Q: What does r2SCAN give for Ti6NS2 (C2/m)?
A: The E_hull is 37 meV/atom, the cohesive energy per atom is 5.57 eV atom⁻¹, the density of states at the Fermi energy is 0.63 per eV per atom, the Sommerfeld parameter γ from the bare DOS at E_F is 13.41 mJ/(mol K²) and the density is 4.97 g/cc.

Task: estimate the r2SCAN result for Nd2Re3B6 (C2/c) (remark: 4f levels left out).
Answer: E_hull 0.0 meV/atom, density of states at the Fermi energy 0.39 per eV per atom, Sommerfeld parameter γ from the bare DOS at E_F 10.0 mJ/(mol K²), density 11.06 g/cc and formation energy per atom including spin-orbit coupling -0.487 eV atom⁻¹

Q: What does r2SCAN give for EuPtSi (P213)?
A: The E_hull is 0.0 meV/atom, the cohesive energy per atom is 5.32 eV atom⁻¹, the density of states at the Fermi energy is 0.50 per eV per atom, the Sommerfeld parameter γ from the bare DOS at E_F is 3.51 mJ/(mol K²), the density is 9.42 g/cc and the formation energy per atom including spin-orbit coupling is -1.132 eV atom⁻¹.

Task: estimate the r2SCAN result for orthorhombic V5Cr (#65).
Answer: E_hull 20 meV/atom, cohesive energy per atom 4.45 eV atom⁻¹, density of states at the Fermi energy 1.30 per eV per atom, Sommerfeld parameter γ from the bare DOS at E_F 18.42 mJ/(mol K²) and density 6.56 g/cc

Q: What does r2SCAN give for tetragonal Sr2Pd4GaSn3 (#115)?
A: The E_hull is 26 meV/atom, the cohesive energy per atom is 4.00 eV atom⁻¹, the density of states at the Fermi energy is 0.51 per eV per atom, the Sommerfeld parameter γ from the bare DOS at E_F is 12.0 mJ/(mol K²), the density is 7.57 g/cc and the formation energy per atom including spin-orbit coupling is -0.731 eV atom⁻¹.

Q: What does r2SCAN give for trigonal ZrV8W3 (#156)?
A: The E_hull is 39 meV/atom, the cohesive energy per atom is 5.60 eV atom⁻¹, the density of states at the Fermi energy is 0.53 per eV per atom, the Sommerfeld parameter γ from the bare DOS at E_F is 15.0 mJ/(mol K²), the density is 9.93 g/cc and the formation energy per atom including spin-orbit coupling is -0.010 eV atom⁻¹.

Task: estimate the r2SCAN result for tetragonal Hf2Ru5GeB2 (#127).
Answer: E_hull 0.0 meV/atom, cohesive energy per atom 6.77 eV atom⁻¹, density of states at the Fermi energy 0.35 per eV per atom, Sommerfeld parameter γ from the bare DOS at E_F 8.2 mJ/(mol K²), density 12.08 g/cc and formation energy per atom including spin-orbit coupling -0.724 eV atom⁻¹

Task: estimate the r2SCAN result for BaPd5Bi2 (Immm).
Answer: E_hull 66 meV/atom, cohesive energy per atom 3.79 eV atom⁻¹, density of states at the Fermi energy 0.48 per eV per atom, Sommerfeld parameter γ from the bare DOS at E_F 9.12 mJ/(mol K²), density 10.26 g/cc and formation energy per atom including spin-orbit coupling -0.372 eV atom⁻¹